Calculated properties

[r2SCAN meta-GGA] Sr2ZnRhO6 in I4/m, no. 87: cell volume V (20 atoms) = 244.4 Å³
[r2SCAN meta-GGA] InZrCu4 in F-43m, no. 216: cell volume V = 349.2 Å³, number of atoms in the cell = 24
[r2SCAN meta-GGA] Y2Zr24O51 in Pmm2: cell volume V = 886.3 Å³, number of formula units Z = 1, volume per atom = 11.51 Å³
[r2SCAN meta-GGA] LaY2ScO6 in P3m1, no. 156: cell volume V (Z = 1) = 136.1 Å³
[DFT (PBEsol)] YAlWO6 in P312: cell volume V = 105.1 Å³, number of atoms in the cell = 9
[r2SCAN meta-GGA] Ag7ZrF15 in R3m, no. 160: cell volume V (hexagonal axes) = 1003 Å³, number of atoms in the cell = 69
[MACE-MPA-0 (machine-learned potential)] Mg2ZnO3 in P21/m: cell volume V (12 atoms) = 117.7 Å³, volume per atom = 9.808 Å³
[r2SCAN meta-GGA] Sc7WB24O48 in P1: cell volume V (Z = 1) = 902.4 Å³, volume per atom = 11.28 Å³
[HSE06 hybrid DFT] MgCdPb2N4 in I-4: cell volume V = 253.4 Å³, number of formula units Z = 2, volume per atom = 15.84 Å³
[DFT (PBEsol)] ruarsite (RuAsS): cell volume V = 190.9 Å³, number of atoms in the cell = 12, volume per atom = 15.91 Å³
[DFT (PBEsol)] PtAgBi2 in P-3m1: cell volume V (Z = 1) = 95.48 Å³, volume per atom = 23.87 Å³
[r2SCAN meta-GGA] Mg6Rh5Cu in Immm: cell volume V (Z = 2) = 354.0 Å³
[r2SCAN meta-GGA] NaPdIO6 in P312, no. 149: cell volume V (9 atoms) = 116.8 Å³
[r2SCAN+rVV10] Sc4Se5S in C2/m, no. 12: cell volume V (20 atoms) = 467.6 Å³
[SCAN] cubic ZrOS: cell volume V = 186.8 Å³, number of atoms in the cell = 12, volume per atom = 15.57 Å³
[PET-MAD-S 1.6 (machine-learned potential)] CSi9 in R3m, no. 160: cell volume V (hexagonal axes, Z = 3) = 543.8 Å³, volume per atom = 18.13 Å³
[r2SCAN+rVV10] SrMn2Sb2 in I4/mmm, no. 139: cell volume V (10 atoms) = 260.0 Å³
[DFT (PBE)] Hf3Si3N8 in R-3m, no. 166: cell volume V (hexagonal axes) = 462.4 Å³, number of atoms in the cell = 42
[r2SCAN meta-GGA] Co7RhNi2 in P3m1, no. 156: cell volume V = 111.0 Å³, number of formula units Z = 1
[PET-MAD-S 1.6+D3(BJ) (machine-learned potential)] Be2SnSiAs4 in I-4, no. 82: cell volume V = 323.1 Å³, number of formula units Z = 2
[r2SCAN meta-GGA] NbNi2Si2 in P4/mbm, no. 127: cell volume V (Z = 2) = 123.3 Å³
[DFT-LDA] CoPt2NiSi2 in R-3m, no. 166: cell volume V (hexagonal axes) = 251.2 Å³, number of atoms in the cell = 18
[DFT (PBEsol)] Pt6SiGe3 in C2/m, no. 12: cell volume V = 313.3 Å³, number of formula units Z = 2, volume per atom = 15.67 Å³
[DFT (PBEsol)] InGa3As2Bi2 in Pmm2, no. 25: cell volume V = 227.2 Å³, number of atoms in the cell = 8
[r2SCAN meta-GGA] PbBrCl in Pnma, no. 62: cell volume V (Z = 4) = 336.8 Å³, volume per atom = 28.07 Å³
[r2SCAN meta-GGA] Hf2NbNi4Ge4 in Immm: cell volume V (Z = 2) = 317.7 Å³, volume per atom = 14.44 Å³
[MACE-MPA-0 (machine-learned potential)] Sr2AgSn in C2, no. 5 (remark: doubtful: it relaxed to a cell whose proportions differ from the given one's by over 8%): cell volume V = 274.0 Å³, number of atoms in the cell = 8
[r2SCAN meta-GGA] SrCuO in P4/nmm: cell volume V (Z = 6) = 295.7 Å³
[DFT (PBE)] D022 TaAl3 in I4/mmm: cell volume V = 127.6 Å³, number of atoms in the cell = 8, volume per atom = 15.94 Å³
[PET-OMat-S+D3(BJ) (machine-learned potential)] ZrSn4S4Se6 in P3m1, no. 156: cell volume V (15 atoms) = 364.7 Å³
[r2SCAN meta-GGA] Ni4BSi in P4/mmm, no. 123: cell volume V (6 atoms) = 64.19 Å³, volume per atom = 10.70 Å³
[DFT (PBEsol)] Ni6Co3Cu2Al in Immm, no. 71: cell volume V (24 atoms) = 256.9 Å³